{"compound": "RhAlI6", "space_group": "C2", "method": "r2SCAN+D3(BJ)", "lowest optical phonon at the zone centre (negative if imaginary) [cm⁻¹]": 55.62}
{"compound": "PtS3Se3Sn2", "space_group": "P3m1", "system": "pressurized to 2 GPa", "method": "PET-OMAD-S+D3(BJ) (machine-learned potential)", "remark": "doubtful: it relaxed to a cell whose proportions differ from the given one's by over 8%", "lowest optical phonon at the zone centre (negative if imaginary) [cm⁻¹]": 43.49}